| Crystal | Symmetry | Theory | Formation energy relative to the convex hull [meV atom⁻¹] | Crystal binding energy relative to isolated atoms [eV atom⁻¹] | Electronic density of states at the Fermi level N(E$_F$) [per eV per atom] | Sommerfeld parameter γ from the bare DOS at E$_F$ [mJ/(mol K²)] | Crystal density [g/cm³] | Formation energy with SOC [eV atom⁻¹] |
|---|---|---|---|---|---|---|---|---|
| Y$_2$Ir$_3$PtAl$_4$ | P$\bar{4}$m2, #115 | r²SCAN | 56 | 6.00 | 0.45 | 10.6 | 9.84 | -1.020 |
| Sc$_5$SnSe$_4$ | I4/m, #87 | r²SCAN | 48 | 4.93 | 0.48 | 11.4 | 5.11 | -1.582 |